{"compound": "MoVS3Se", "space_group": "Cm", "system": "sheet, 1 layer", "method": "DFT-LDA", "remark": "doubtful", "vacuum work function [eV]": 6.07}
{"compound": "Na4Sc3AlO8", "space_group": "R-3m", "method": "r2SCAN shifted to the HSE06 gap", "refractive index n (λ → ∞)": 1.81, "ε_∞": 3.27, "RI at 589 nm": 1.83, "optical anisotropy Δn in the long-wavelength limit": 0.094, "birefringence at a wavelength of 589 nm": 0.101, "V-number": 43}
{"compound": "La2O4", "space_group": "C2/m, no. 12", "system": "point defect N_O, Wyckoff 4i, at 0.43 0 0.57 in direct coordinates", "method": "r2SCAN with HSE06 band edges", "emission bandwidth at room temperature for hole capture by a center of charge -1 [eV]": 0.69}
{"compound": "K2Te3", "space_group": "Pnma", "method": "r2SCAN+rVV10", "K-projected ⟨ω_ph⟩ [1/cm]": 103, "Te-projected ⟨ω_ph⟩ [1/cm]": 81}
{"compound": "AgGaSe2 (silver gallium selenide)", "space_group": "Pmn21, no. 31", "method": "r2SCAN+rVV10", "fraction of incident sunlight absorbed by an opaque specimen [%]": 72, "T_lum (film thickness 10 nm) [%]": 53, "spectral width of the indefinite-permittivity range [eV]": 0.00, "⟨ε_2^inter⟩ (800–2500 nm)": 2.4}
{"compound": "LaInS3 (lanthanum indium sulfide)", "space_group": "Pnma, no. 62", "system": "point defect N_S, direct coordinates 0.48 0.25 0.12, Wyckoff symbol 4c", "method": "HSE06 hybrid DFT", "E(+1/-1) - E_VBM [eV]": 0.90, "E_CBM - E(+1/-1) [eV]": 0.89}
{"compound": "BaSr2Hf2O7", "space_group": "I4/mmm", "system": "holes", "method": "HSE06 + SOC", "peak thermoelectric power factor per relaxation time at 600 K [×10¹⁰ W/(m K² s)]": 25, "peak thermoelectric power factor per relaxation time at 900 K [×10¹⁰ W/(m K² s)]": 34}
{"compound": "ZrCaGe2O7", "space_group": "C2, no. 5", "method": "HSE06 hybrid DFT", "calculated E_g (direct) [eV]": 6.00, "calculated E_gap with SO coupling [eV]": 6.00}
{"compound": "Ni3RuSi4 (nickel ruthenium silicide)", "space_group": "Pm, no. 6", "method": "r2SCAN meta-GGA", "Drude plasma frequency calculated with r2SCAN [eV]": 3.58, "300 K resistivity of 8-nm-wide square nanowires calculated with the r²SCAN functional [μΩ cm]": 20.4, "phonon-limited electrical resistivity at 77 K from the Ziman formula [μΩ cm]": 3.61, "r2SCAN Drude scattering time τ at room temperature [fs]": 15.3, "temperature coefficient of resistivity (TCR) due to electron-phonon scattering at room temperature, calculated with r2SCAN [% per K]": 0.375, "resistivity ratio of the least conductive to the most conductive direction at the r2SCAN level": 3.87}
{"compound": "Ca-Hf-Pd compound Ca3HfPd4", "space_group": "P4/mmm, no. 123", "system": "point defect V_Pd^{0} (8-fold site), 32 atoms per supercell", "method": "DFT-LDA", "remark": "doubtful", "density of states N(E) averaged over approximately E_F ± 0.4 eV [states/eV per atom]": 0.525}
{"compound": "TiCu2Pt2", "space_group": "I4/mmm", "method": "HSE06 hybrid DFT", "lowest zone-center optical phonon frequency (negative if imaginary) [1/cm]": 102.2}
{"compound": "V2P4S13", "space_group": "P-1, no. 2", "system": "(10-1) surface plane, terminated by 7 S over 2 S, from the bulk band edges", "method": "HSE06 hybrid DFT", "E_vac − E_CBM [eV]": 4.31}
{"compound": "Ba2Au6GaGe", "space_group": "Immm", "method": "r2SCAN meta-GGA", "imaginary dielectric function ε_2 (interband only) at 0.5 eV": 50, "imaginary dielectric function ε_2 (interband only) at 0.75 eV": 42, "imaginary dielectric function ε_2 (interband only) at 1 eV": 30, "imaginary dielectric function ε_2 (interband only) at 1.25 eV": 17, "imaginary dielectric function ε_2 (interband only) at 1.5 eV": 15, "imaginary dielectric function ε_2 (interband only) at 2 eV": 11}
{"compound": "zinc-blende BeS", "space_group": "F-43m", "method": "PET-OMat-S (machine-learned potential)", "cell volume per atom [A^3/atom]": 14.5}
{"compound": "Rh3IrPt4", "space_group": "C2/m", "method": "r2SCAN meta-GGA", "unscreened intraband plasma energy [eV]": 7.65, "smallest eigenvalue of the unscreened plasma frequency tensor [eV]": 7.37, "LSPR quality factor −ε′/ε″ (λ = 633 nm)": 1.3, "fraction of incident sunlight absorbed by an opaque specimen [%]": 17, "T_lum (film thickness 10 nm) [%]": 13, "spectral width of the indefinite-permittivity range [eV]": 0.00}
{"compound": "Ac2NOCl", "space_group": "I-4m2", "method": "SevenNet-0 (machine-learned potential)", "cell volume per atom [A^3/atom]": 23.7}
{"compound": "Sr-Ag-Sn compound Sr3AgSn3", "space_group": "C2/m, no. 12", "method": "r2SCAN meta-GGA", "Drude plasma frequency [eV]": 2.26, "rms Fermi velocity ⟨v_F²⟩^(1/2) [×10⁵ m/s]": 4.87, "ρλ [×10⁻¹⁶ Ω m²]": 49.2, "ω_p,min [eV]": 1.22, "largest principal value of ω_p [eV]": 3.11, "resistivity–mean free path product along the best axis [×10⁻¹⁶ Ω m²]": 28.6}
{"compound": "Ba2CuScO4 (barium copper scandium oxide)", "space_group": "P4/mmm, no. 123", "method": "r2SCAN meta-GGA", "highest polar LO phonon frequency [1/cm]": 728}
{"compound": "HfNbMoIr", "space_group": "F-43m", "method": "r2SCAN meta-GGA", "Hf 5d contribution to N(E_F) in states per eV per Hf atom": 0.16, "Nb 4d contribution to N(E_F) in states per eV per Nb atom": 0.27, "Mo 4d contribution to N(E_F) in states per eV per Mo atom": 0.24, "Ir 5d contribution to N(E_F) in states per eV per Ir atom": 0.14}
{"compound": "InScTeS5", "space_group": "P1, no. 1", "method": "GGA-PBEsol", "lowest zone-center optical phonon frequency (negative if imaginary) [1/cm]": 41.39, "average high-frequency dielectric constant": 6.945, "static refractive index n(0) averaged over directions": 2.635}
{"compound": "Nb10Ga6C (niobium gallium carbide)", "space_group": "P-31m, no. 162", "method": "r2SCAN meta-GGA", "average QTAIM atomic volume of Nb [Å³]": 15.6, "average QTAIM atomic volume of Ga [Å³]": 17.6, "average QTAIM atomic volume of C [Å³]": 11.9}
{"compound": "CuMgPt2O6 (copper magnesium platinum oxide)", "space_group": "Cmmm, no. 65", "method": "r2SCAN+U", "nearest-neighbour bond length d(Cu–O) [angstrom]": 1.90, "nearest-neighbour bond length d(Pt–O) [angstrom]": 2.01, "nearest-neighbour bond length d(Mg–O) [angstrom]": 2.13}
{"compound": "marcasite-type RuSb2", "space_group": "Pnnm", "method": "r2SCAN meta-GGA", "mean CLTE (1000 K) [×10⁻⁶ K⁻¹]": 7.7, "mean CLTE (1300 K) [×10⁻⁶ K⁻¹]": 7.8}
{"compound": "CoGe13Si17P", "space_group": "Pm, no. 6", "method": "r2SCAN meta-GGA", "Drude plasma frequency [eV]": 1.46, "rms Fermi velocity ⟨v_F²⟩^(1/2) [×10⁵ m/s]": 6.09, "ρλ [×10⁻¹⁶ Ω m²]": 147, "ω_p,min [eV]": 0.02, "largest principal value of ω_p [eV]": 2.15, "resistivity–mean free path product along the best axis [×10⁻¹⁶ Ω m²]": 69.2}
{"compound": "CaSrPCl", "space_group": "P3m1, no. 156", "method": "HSE06 hybrid DFT", "calculated energy gap [eV]": 2.74}
{"compound": "AuCu3-type In3U", "system": "point defect Ga_In, substituted fraction x = 1/24", "method": "r2SCAN meta-GGA", "remark": "doubtful: it includes the strain energy of another functional's geometry", "substitution energy [eV]": 0.07}
{"compound": "Y-Ni compound YNi2", "space_group": "Fd-3m, no. 227", "method": "r2SCAN meta-GGA", "ΔH_f [eV atom⁻¹]": -0.37}
{"compound": "Cs8Ta6O19", "space_group": "I4/m", "system": "at 300 K", "method": "r2SCAN meta-GGA", "median mean free path (MFP) of heat-conducting phonons [nm]": 7.5, "median v_g (heat carriers) [km s⁻¹]": 1.3, "median relaxation time τ of the heat carriers [ps]": 6.4}
{"compound": "Rh-Pt-Zn-Al compound RhPtZnAl", "space_group": "F-43m, no. 216", "method": "r2SCAN meta-GGA", "Rh 4d contribution to N(E_F) in states per eV per Rh atom": 0.92, "Pt 5d contribution to N(E_F) in states per eV per Pt atom": 0.40, "Zn 3d contribution to N(E_F) in states per eV per Zn atom": 0.007, "Al 3p contribution to N(E_F) in states per eV per Al atom": 0.39}
{"compound": "a-(Nb2O5)0.291(La2O3)0.283(HfO2)0.425", "method": "r2SCAN+rVV10", "remark": "a learned potential made the glass; this method failed its lab check; its conductivities tend to be low", "thermal conductivity (Allen-Feldman, 300 K) [W/(m K)]": 0.746, "D_th at room temperature [mm²/s]": 0.327}
{"compound": "Zn2CdSeTe2", "space_group": "P2, no. 3", "system": "+1.2% uniaxial deformation along [010]", "method": "r2SCAN meta-GGA", "calculated energy gap [eV]": 0.64}
{"compound": "Y3CBi", "space_group": "Pm-3m, no. 221", "method": "r2SCAN meta-GGA", "Y-site V_zz [×10²¹ V/m²]": -25.7, "electric field gradient asymmetry η at the yttrium nucleus": 0.00, "C-site V_zz [×10²¹ V/m²]": 0.00, "Bi-site V_zz [×10²¹ V/m²]": 0.00}